* ScTiSb (I4/mmm): DFT (r2SCAN) bulk modulus K 85 GPa